First-principles data

Crystal  Space group  Case  Method  Remark  Result
LaAg2Al2  I4/mmm  -  LDA  -  average volume per atom 20.4 A^3/atom
NiSn$_2$Te$_2$F$_2$  P-4m2  -  r2SCAN  -  calculated band-gap energy 0.00 eV
cubic potassium hexachlorotellurate(IV)  -  -  r²SCAN+rVV10  -  bulk modulus B$_0$ 19 GPa
zinc blende Si$_{0.5}$Ge$_{0.5}$  -  (v$_{Si}$–P$_{Ge}$) defect complex, ordered mixed crystal  HSE06  at or just beyond a band edge in HSE06  triple acceptor level (2-/3-) above E$_v$ 1.09 eV; triple acceptor level (2-/3-) below E$_c$ 0.01 eV
Sc4Ni2Al  P63/mmc  -  r2SCAN  -  average volume per atom 18.2 A^3/atom
RhFe7  Fm-3m  -  r²SCAN+rVV10  -  heat of formation 0.06 eV per atom
La2Rh4GaGe3  P-4m2  -  r2SCAN  -  T$_c$ using a Morel–Anderson pseudopotential μ* of 0.10 5.4 K; T$_c$ using a Morel–Anderson pseudopotential μ* of 0.16 3.3 K
Fd-3m LaMg2(111) on Pnma TiSi(001)  -  -  r²SCAN+rVV10  -  work of separation 2.36 J/m²; d$_{min}$ (film–substrate) 2.69 Å; contact potential difference -0.83 eV
BaSiP2  C2/c  at 300 K  r²SCAN+rVV10  -  median group speed of heat-carrying modes in the direction of poorest heat conduction 1.9 km/s; median lifetime of heat-carrying phonons along the direction of lowest thermal conductivity 17 ps
amorphous Si$_{10}$Sb$_{14}$Te$_{61}$Se$_{15}$  -  -  r²SCAN+rVV10  a learned potential made the glass; its conductivities tend to be high  glass-limit thermal conductivity at room temperature from Cahill's formula 0.23 W/(m K); Cahill minimum lattice thermal conductivity κ$_{min}$ at high temperature 0.23 W/(m K); longitudinal wave velocity 2.16 km/s; transverse speed of sound 1.13 km/s
Zr$_4$CN$_3$  Cmmm  -  r2SCAN  -  heat of formation -1.74 eV per atom
Hg3CrO2F6  C2/m  -  r²SCAN+U+rVV10  -  nearest-neighbour bond length d(Cr–F) 1.81 Å; nearest-neighbour bond length d(Hg–O) 2.02 Å
InSH  Pm  -  LDA  -  calculated minimum direct band gap 1.481 eV
TlWBr$_3$Cl$_3$  Cm  -  r²SCAN+U+rVV10  -  calculated smallest valence-to-conduction band separation at the same k-point 1.18 eV; bandgap calculated with spin–orbit coupling (SOC) 0.91 eV
AgCuHgSnS4  I-4  -  HSE06+SOC  -  intrinsic Seebeck coefficient at 600 K with DOS scattering -582 μV/K; intrinsic Seebeck coefficient at 900 K with DOS scattering -374 μV/K
SiB3  Imma  Sb on Si's site, site 8i at 0.23 0.25 0.56  HSE06  further charges may be stable  donor level (+/0) above E$_v$ 2.13 eV; donor level (+/0) below E$_c$ 0.05 eV
La$_8$CuAu$_2$  C2/m  -  r2SCAN  -  unscreened Drude plasma energy 2.48 eV; unscreened plasma energy (minimum over polarisation directions) 2.24 eV; lowest plasmon excitation energy 10.87 eV; LSPR quality factor −ε′/ε″ (λ = 633 nm) 0.55; fraction of incident sunlight absorbed by an opaque specimen 33 %; visible light transmission (VLT) through a 10 nm film 22 %
Ti$_2$SnO$_6$  P-31m  -  PBEsol  -  average volume per atom 10.7 A^3/atom
La2MgAl7  P-4m2  -  r2SCAN  -  small-sphere absorption in water over the 400–700 nm range 11 μm²/μm³; small-sphere absorption in water over the 700–1350 nm range 4.6 μm²/μm³
ThPSe  P4/nmm  (001) surface  the study of adsorption in HSE06 (starting from r²SCAN's structures)  -  E$_{ad}$ of H using HSE06 1.20 eV
NiRhP  P4/nmm  n-type conduction  r²SCAN+SOC  The undoped crystal's own electrons and holes change the coefficient by 10 μV/K or more up to 10²¹ per cm³ at 300 K, up to 10²¹ at 600 K and up to 10²¹ at 900 K, and the second set's often at heavier doping and lower temperature too. Those values hang on the overlap, and on giving electrons and holes the same relaxation time. r2SCAN can close a real gap  Seebeck coefficient S at T = 600 K and doping concentration 1e+18 cm⁻³ -11 μV/K; Seebeck coefficient S at T = 600 K and doping concentration 1e+19 cm⁻³ -11 μV/K; Seebeck coefficient S at T = 600 K and doping concentration 1e+20 cm⁻³ -11 μV/K; Seebeck coefficient S at T = 600 K and doping concentration 1e+21 cm⁻³ -11 μV/K
double perovskite Gd$_2$MgIrO$_6$  -  -  r2SCAN  -  stiffness coefficient c$_{11}$ 249 GPa; stiffness coefficient c$_{12}$ 167 GPa; stiffness coefficient c$_{13}$ 111 GPa; stiffness coefficient c$_{22}$ 281 GPa; stiffness coefficient c$_{23}$ 127 GPa; stiffness coefficient c$_{33}$ 285 GPa
Tc(10-11) deposited on CdF$_2$(110)  -  -  r²SCAN+rVV10  -  d$_{min}$ (film–substrate) 2.12 Å; interface dipole 0.841 eV
ordered Ga$_{0.5}$Al$_{0.5}$Sb  R3m  T/K = 300  r²SCAN+rVV10  -  median mean free path Λ of thermal energy carriers 850 nm; median v$_g$ of heat-carrying phonons 2.4 km/s; median relaxation time of heat-carrying phonons 340 ps